DFT results

We ran rev-vdW-DF2 on SnSc2GeSb2Te8 (space group Pm) and found that its unit cell volume (14 atoms) is 428.9 Å³.

We ran PET-OMat-S (machine-learned potential) on W3TiCN3 (space group P3m1) and found that its unit cell volume (8 atoms) is 82.78 Å³ and its volume per atom is 10.35 Å³.

We ran r²SCAN on Cs6OSe2 (space group P-3m1) and found that its unit cell volume is 350.1 Å³ and its number of atoms in the cell is 9.

When Ti3GeO8 (space group P3m1) is calculated with GGA-PBEsol, the volume of the conventional unit cell is 283.1 Å³, the number of atoms in the cell is 12 and the volume per atom is 23.59 Å³.

We ran r²SCAN on Bi2Ti5Hf (space group P4/mmm) and found that its unit-cell volume is 156.4 Å³ and its number of formula units Z is 1.

We ran GGA-PBE on AuNa2ClBr2 (space group P3m1) and found that its volume of the unit cell (Z = 1) is 153.4 Å³.

When C24Cl16N2 (space group P2_1/c) is calculated with r²SCAN+D3(BJ), the unit cell volume (84 atoms) is 1480 Å³.

We ran LDA on PbHfO4 (space group Pmmm) and found that its unit cell volume is 156.5 Å³ and its number of formula units Z is 2.